compound	symmetry	method	result
Al$_{4}$Ag$_{9}$Mg$_{2}$	P$\bar{3}$m1	r²SCAN	unit cell volume 255.5 Å³; number of atoms in the cell 15
Cu$_{3}$Sr$_{2}$Ge	R$\bar{3}$m	GGA-PBEsol	volume of the unit cell (hexagonal axes) 343.5 Å³; number of formula units Z 3
InAgZr	P6$_{3}$/mmc	SevenNet-l3i5 (machine-learned potential)	unit cell volume (6 atoms) 124.4 Å³
ordered Mg$_{0.75}$Zn$_{0.25}$Se	R$\bar{3}$m	HSE	cell volume (hexagonal axes) 479.1 Å³; number of atoms in the cell 24
SnCaH	P4/nmm	r²SCAN	unit cell volume 121.5 Å³; number of formula units Z 2; volume per atom 20.25 Å³
Hg$_{4}$Ca$_{3}$Po	P$\bar{3}$m1	r²SCAN	unit cell volume 457.0 Å³; number of formula units Z 2
Pd$_{4}$Te	P$\bar{4}$2$_{1}$c	PET-OMat-S (machine-learned potential)	unit cell volume (10 atoms) 175.5 Å³; volume per atom 17.55 Å³
AlGaBSb$_{3}$	Cm	GGA-PBEsol	cell volume 300.8 Å³; number of formula units Z 2